{"formula": "Cu3 Sr2 Zn1", "sg": "No. 69", "xc": "r2SCAN", "remark": "metallic, and in good metals electrons carry most of the heat", "bulk-to-shear modulus ratio": 2.38, "longitudinal acoustic velocity [km s⁻¹]": 3.77, "transverse acoustic velocity [km s⁻¹]": 1.96, "average speed of sound [km s⁻¹]": 2.19, "Debye temperature [K]": 230, "minimum lattice thermal conductivity κ_min [W/(m·K)]": 0.53}
{"formula": "LaRhAu", "sg": "Pmma", "xc": "r2SCAN", "interband part of Im ε(ω) at a photon energy of 0.5 eV": 23, "interband part of Im ε(ω) at a photon energy of 0.75 eV": 21, "interband part of Im ε(ω) at a photon energy of 1 eV": 19, "interband part of Im ε(ω) at a photon energy of 1.25 eV": 19, "interband part of Im ε(ω) at a photon energy of 1.5 eV": 19, "interband part of Im ε(ω) at a photon energy of 2 eV": 25}
{"formula": "HoTe(100) on KCl(100), coincidence cell 2", "xc": "r²SCAN+rVV10", "remark": "this method failed a lab check: work of separation", "work per unit area to separate the interface into two free surfaces [J m-2]": 0.257}
{"formula": "Bi2 Ca2 Se5", "sg": "No. 164", "case": "holes", "xc": "r²SCAN with spin–orbit coupling", "remark": "The undoped crystal's own electrons and holes change the coefficient by 10 μV/K or more up to 10¹⁸ per cm³ at 600 K and up to 10¹⁹ at 900 K, and the second set's often at heavier doping and lower temperature too. Those values, of which some even have their sign reversed, hang on the gap, and on giving electrons and holes the same relaxation time. r2SCAN usually makes a gap too narrow. HSE06 gives these bands a gap of 0.72 eV", "maximum PF/τ at 900 K with a Seebeck coefficient of at least 100 μV/K in magnitude [×10¹⁰ W/(m K² s)]": 6.5}
{"formula": "DyCl3", "sg": "Cmcm", "xc": "r²SCAN and r²SCAN+rVV10", "ε∞": 3.59, "ionic dielectric constant ε_ion": 4.38, "refractive index": 1.89, "optical birefringence": 0.186, "normal-incidence reflectivity from ε∞": 0.095, "αel [Å³ per formula unit]": 10.4}
{"formula": "hexagonal TbInO3", "sg": "No. 185", "xc": "B3LYP", "formation energy [eV/atom]": -2.79}
{"formula": "YScPt2", "sg": "P4/mmm", "xc": "r2SCAN", "second-order elastic constant C13 [GPa]": 110.6, "second-order elastic constant C33 [GPa]": 194.4, "second-order elastic constant C44 [GPa]": 42.71, "Hill-averaged Poisson ratio": 0.361, "speed of sound (longitudinal, polycrystalline) [km s⁻¹]": 4.103, "isotropic aggregate VS [km s⁻¹]": 1.913}
{"formula": "K3TlCo2F9", "sg": "P-3m1", "xc": "r²SCAN+U shifted to the HSE06 gap", "n∞": 1.71, "ε∞": 2.93, "n at 589 nm": 1.77, "birefringence Δn at long wavelengths": 0.072, "refractive-index anisotropy at 589 nm": 0.064, "direct absorption onset at α = 1 μm⁻¹ [eV]": 1.32}
{"formula": "O6 Rb1 Rh1 Te1", "sg": "No. 149", "xc": "r2SCAN", "electron mass m* in the basal (ab) plane [mₑ]": 20, "effective mass of electrons along the crystallographic c axis [mₑ]": 23}
{"formula": "Al6 Fe1 Ga2(10-10) slab", "sg": "No. 189", "case": "6.1 Å slab", "xc": "r2SCAN", "surface formation energy [J m-2]": 0.87}
{"formula": "Ge1 In2 Sr3", "sg": "No. 63", "xc": "r2SCAN", "N(EF) [per eV per atom]": 0.41}
{"formula": "Al1 K1 P2 Rb2", "sg": "No. 72", "xc": "r²SCAN+rVV10", "DOS effective mass md* of the conduction band [mₑ]": 0.25, "CB effective density of states at 300 K [per cm³]": 3.1e+18, "spacing of the two lowest CBs [eV]": 0.87, "effective hole mass [mₑ]": 1.2, "mh* (DOS) [mₑ]": 1.9, "effective DOS Nv (T = 300 K) [per cm³]": 6.6e+19}
{"formula": "Ag4 Al4 Ba3", "sg": "No. 217", "xc": "r2SCAN", "interband part of Im ε(ω) at a photon energy of 3 eV": 10, "interband part of Im ε(ω) at a photon energy of 5 eV": 3.3}
{"formula": "In1 La2 Sc1", "sg": "No. 139", "xc": "r2SCAN", "La 5d projected DOS at the Fermi level (states/eV per La atom)": 1.10, "La 4f projected DOS at the Fermi level (states/eV per La atom)": 0.11, "Sc 3d projected DOS at the Fermi level (states/eV per Sc atom)": 0.80, "In 5s projected DOS at the Fermi level (states/eV per In atom)": 0.009, "In 5p projected DOS at the Fermi level (states/eV per In atom)": 0.23}
{"formula": "Al3 Cu2 Ni1", "sg": "No. 123", "xc": "r²SCAN+rVV10", "formation energy [eV/atom]": -0.37}
{"formula": "RbIO2Cl2", "sg": "Cmcm", "xc": "HSE06", "calculated E_gap [eV]": 4.51}